Simulation summary

Compound  Space group  Method  Result
cubic NaCu₃Ru₄O₁₂  Im3̄  r2SCAN meta-GGA  rms atomic displacement of sodium per Cartesian direction at 298 K 0.119 Å; rms atomic displacement of copper per Cartesian direction at 298 K 0.061 Å; rms atomic displacement of ruthenium per Cartesian direction at 298 K 0.049 Å; rms atomic displacement of oxygen per Cartesian direction at 298 K 0.075 Å
rock-salt HfN  Fm-3m  r2SCAN meta-GGA  rms atomic displacement of hafnium per Cartesian direction at 298 K 0.055 Å; rms atomic displacement of nitrogen per Cartesian direction at 298 K 0.062 Å
tetragonal KMnP  P4/nmm  r2SCAN meta-GGA  rms atomic displacement of potassium per Cartesian direction at 298 K 0.125 Å; rms atomic displacement of manganese per Cartesian direction at 298 K 0.096 Å; rms atomic displacement of phosphorus per Cartesian direction at 298 K 0.096 Å
rhombohedral Cs₃Y₂Br₉  R3̄c  r2SCAN+rVV10  rms atomic displacement of cesium per Cartesian direction at 298 K 0.185 Å; rms atomic displacement of yttrium per Cartesian direction at 298 K 0.137 Å; rms atomic displacement of bromine per Cartesian direction at 298 K 0.173 Å
monoclinic K₂Sn₂Se₅  C2/c  r2SCAN+rVV10  rms atomic displacement of potassium per Cartesian direction at 298 K 0.173 Å; rms atomic displacement of tin per Cartesian direction at 298 K 0.122 Å; rms atomic displacement of selenium per Cartesian direction at 298 K 0.138 Å
hexagonal BeO  P6₃/m  r2SCAN meta-GGA  rms atomic displacement of beryllium per Cartesian direction at 298 K 0.069 Å; rms atomic displacement of oxygen per Cartesian direction at 298 K 0.062 Å
scheelite-type NaTcO₄  I4₁/a  r2SCAN meta-GGA  rms atomic displacement of sodium per Cartesian direction at 298 K 0.151 Å; rms atomic displacement of technetium per Cartesian direction at 298 K 0.110 Å; rms atomic displacement of oxygen per Cartesian direction at 298 K 0.135 Å
rhombohedral Ag₆PdF₁₂  R3̄  r2SCAN meta-GGA  rms atomic displacement of silver per Cartesian direction at 298 K 0.135 Å; rms atomic displacement of palladium per Cartesian direction at 298 K 0.109 Å; rms atomic displacement of fluorine per Cartesian direction at 298 K 0.169 Å
GdGaO3  Pnma  r2SCAN meta-GGA  rms atomic displacement of gadolinium per Cartesian direction at 298 K 0.066 Å; rms atomic displacement of gallium per Cartesian direction at 298 K 0.060 Å; rms atomic displacement of oxygen per Cartesian direction at 298 K 0.073 Å
rhombohedral LaAl(BO₃)₂  R3̄  r2SCAN meta-GGA  rms atomic displacement of lanthanum per Cartesian direction at 298 K 0.090 Å; rms atomic displacement of aluminum per Cartesian direction at 298 K 0.069 Å; rms atomic displacement of boron per Cartesian direction at 298 K 0.075 Å; rms atomic displacement of oxygen per Cartesian direction at 298 K 0.091 Å
trigonal CaSb₄Te₇  P3̄m1  r2SCAN+rVV10  rms atomic displacement of calcium per Cartesian direction at 298 K 0.107 Å; rms atomic displacement of antimony per Cartesian direction at 298 K 0.122 Å; rms atomic displacement of tellurium per Cartesian direction at 298 K 0.107 Å
monoclinic Ta₂Mo₂C₃  C2/m  r2SCAN meta-GGA  rms atomic displacement of tantalum per Cartesian direction at 298 K 0.053 Å; rms atomic displacement of molybdenum per Cartesian direction at 298 K 0.054 Å; rms atomic displacement of carbon per Cartesian direction at 298 K 0.060 Å
rhombohedral Ba₆Ru₂ON₆  R3̄  r2SCAN meta-GGA  rms atomic displacement of barium per Cartesian direction at 298 K 0.109 Å; rms atomic displacement of ruthenium per Cartesian direction at 298 K 0.086 Å; rms atomic displacement of oxygen per Cartesian direction at 298 K 0.106 Å; rms atomic displacement of nitrogen per Cartesian direction at 298 K 0.117 Å
beta-MoB₂  R3̄m  r2SCAN meta-GGA  rms atomic displacement of molybdenum per Cartesian direction at 298 K 0.044 Å; rms atomic displacement of boron per Cartesian direction at 298 K 0.059 Å
rhombohedral TlBiSe₂  R3̄m  r2SCAN+rVV10  rms atomic displacement of thallium per Cartesian direction at 298 K 0.148 Å; rms atomic displacement of bismuth per Cartesian direction at 298 K 0.112 Å; rms atomic displacement of selenium per Cartesian direction at 298 K 0.102 Å
tetragonal Li₂BaSiS₄  I4̄2m  r2SCAN meta-GGA  rms atomic displacement of lithium per Cartesian direction at 298 K 0.148 Å; rms atomic displacement of barium per Cartesian direction at 298 K 0.101 Å; rms atomic displacement of silicon per Cartesian direction at 298 K 0.090 Å; rms atomic displacement of sulfur per Cartesian direction at 298 K 0.106 Å
trigonal BaMg₂Bi₂  P3̄m1  r2SCAN+rVV10  rms atomic displacement of barium per Cartesian direction at 298 K 0.110 Å; rms atomic displacement of magnesium per Cartesian direction at 298 K 0.119 Å; rms atomic displacement of bismuth per Cartesian direction at 298 K 0.103 Å
rhombohedral NiMoF₆  R3̄  r2SCAN+U  rms atomic displacement of nickel per Cartesian direction at 298 K 0.088 Å; rms atomic displacement of molybdenum per Cartesian direction at 298 K 0.081 Å; rms atomic displacement of fluorine per Cartesian direction at 298 K 0.117 Å
Ba5(AsO4)3Cl  P63/m  r2SCAN meta-GGA  rms atomic displacement of barium per Cartesian direction at 298 K 0.096 Å; rms atomic displacement of arsenic per Cartesian direction at 298 K 0.083 Å; rms atomic displacement of oxygen per Cartesian direction at 298 K 0.123 Å; rms atomic displacement of chlorine per Cartesian direction at 298 K 0.120 Å
SrAl2SiO3N2  P212121  r2SCAN meta-GGA  rms atomic displacement of strontium per Cartesian direction at 298 K 0.090 Å; rms atomic displacement of aluminum per Cartesian direction at 298 K 0.064 Å; rms atomic displacement of silicon per Cartesian direction at 298 K 0.059 Å; rms atomic displacement of oxygen per Cartesian direction at 298 K 0.090 Å; rms atomic displacement of nitrogen per Cartesian direction at 298 K 0.077 Å
Lu2O2(O2)  C2/m  r2SCAN meta-GGA  rms atomic displacement of lutetium per Cartesian direction at 298 K 0.059 Å; rms atomic displacement of oxygen per Cartesian direction at 298 K 0.072 Å
Sr9Cu2Zn4O14  C2/m  r2SCAN meta-GGA  rms atomic displacement of strontium per Cartesian direction at 298 K 0.084 Å; rms atomic displacement of copper per Cartesian direction at 298 K 0.090 Å; rms atomic displacement of zinc per Cartesian direction at 298 K 0.080 Å; rms atomic displacement of oxygen per Cartesian direction at 298 K 0.092 Å
MgAl2Te2Se2  P1  r2SCAN+rVV10  rms atomic displacement of magnesium per Cartesian direction at 298 K 0.127 Å; rms atomic displacement of aluminum per Cartesian direction at 298 K 0.112 Å; rms atomic displacement of tellurium per Cartesian direction at 298 K 0.114 Å; rms atomic displacement of selenium per Cartesian direction at 298 K 0.114 Å
orthorhombic MnAl₆  -  r2SCAN meta-GGA  rms atomic displacement of manganese per Cartesian direction at 298 K 0.062 Å; rms atomic displacement of aluminum per Cartesian direction at 298 K 0.094 Å
triclinic In₂SiS₃  P1̄  r2SCAN+rVV10  rms atomic displacement of indium per Cartesian direction at 298 K 0.192 Å; rms atomic displacement of silicon per Cartesian direction at 298 K 0.131 Å; rms atomic displacement of sulfur per Cartesian direction at 298 K 0.149 Å
NiAs-type LaI  -  r2SCAN+rVV10  rms atomic displacement of lanthanum per Cartesian direction at 298 K 0.089 Å; rms atomic displacement of iodine per Cartesian direction at 298 K 0.092 Å
hexagonal NaHg₂O₂I  P6₂22  r2SCAN meta-GGA  rms atomic displacement of sodium per Cartesian direction at 298 K 0.158 Å; rms atomic displacement of mercury per Cartesian direction at 298 K 0.128 Å; rms atomic displacement of oxygen per Cartesian direction at 298 K 0.134 Å; rms atomic displacement of iodine per Cartesian direction at 298 K 0.145 Å
AgCuVO4  Pnma  r2SCAN meta-GGA  rms atomic displacement of silver per Cartesian direction at 298 K 0.115 Å; rms atomic displacement of copper per Cartesian direction at 298 K 0.102 Å; rms atomic displacement of vanadium per Cartesian direction at 298 K 0.081 Å; rms atomic displacement of oxygen per Cartesian direction at 298 K 0.109 Å
rhombohedral Eu₂BN₂Br  R3̄m  r2SCAN meta-GGA  rms atomic displacement of europium per Cartesian direction at 298 K 0.106 Å; rms atomic displacement of boron per Cartesian direction at 298 K 0.104 Å; rms atomic displacement of nitrogen per Cartesian direction at 298 K 0.113 Å; rms atomic displacement of bromine per Cartesian direction at 298 K 0.119 Å
rhombohedral Y₄Ti₃GeO₁₄  R3̄m  r2SCAN meta-GGA  rms atomic displacement of yttrium per Cartesian direction at 298 K 0.095 Å; rms atomic displacement of titanium per Cartesian direction at 298 K 0.077 Å; rms atomic displacement of germanium per Cartesian direction at 298 K 0.055 Å; rms atomic displacement of oxygen per Cartesian direction at 298 K 0.073 Å
double perovskite Sr₂ScTaO₆  P2₁/c  r2SCAN meta-GGA  rms atomic displacement of strontium per Cartesian direction at 298 K 0.086 Å; rms atomic displacement of scandium per Cartesian direction at 298 K 0.061 Å; rms atomic displacement of tantalum per Cartesian direction at 298 K 0.054 Å; rms atomic displacement of oxygen per Cartesian direction at 298 K 0.089 Å
tetragonal Sr₂NiRhO₆  I4/m  r2SCAN+U  rms atomic displacement of strontium per Cartesian direction at 298 K 0.089 Å; rms atomic displacement of nickel per Cartesian direction at 298 K 0.066 Å; rms atomic displacement of rhodium per Cartesian direction at 298 K 0.058 Å; rms atomic displacement of oxygen per Cartesian direction at 298 K 0.099 Å